{"formula": "SrLa3Co", "sg": "Cmmm", "xc": "r2SCAN", "plasma energy [eV]": 2.29, "Fermi-surface rms average of v_F [×10⁵ m/s]": 2.24, "λ × ρ_0 [×10⁻¹⁶ Ω m²]": 23.2, "min. plasma freq. [eV]": 2.24, "maximum plasma frequency [eV]": 2.32, "product of bulk resistivity and mean free path (ρ_0λ) along the optimal axis [×10⁻¹⁶ Ω m²]": 21.0}